Computed values

## Ti2Ni2GeSi(110) slab (Pmc21), 9.7 Å film
r2SCAN meta-GGA results
mean distance to the nearest neighbour: 2.370 Å
distance between the film's outermost nuclei: 9.045 Å
shortest distance between two atoms: 2.156 Å

## Nb2VWC3(11-20) slab (R3m), 6.1 Å film
r2SCAN meta-GGA results
mean distance to the nearest neighbour: 2.032 Å
distance between the film's outermost nuclei: 4.866 Å
shortest distance between two atoms: 1.949 Å

## mu-Ta7Co6, +3% uniaxial strain along [0001], other dimensions held
r2SCAN meta-GGA results
mean distance to the nearest neighbour: 2.572 Å
shortest distance from Co to its first shell of neighbours: 2.413 Å
longest distance from Co to its first shell of neighbours: 3.026 Å

## TiRuFeGe (F-43m), (110) surface, 8.3 Å film
r2SCAN meta-GGA results
remark: doubtful: the cells may be in different spin or electronic states, so their differences needn't come from the stated change
mean distance to the nearest neighbour: 2.474 Å
shortest distance between two atoms: 2.403 Å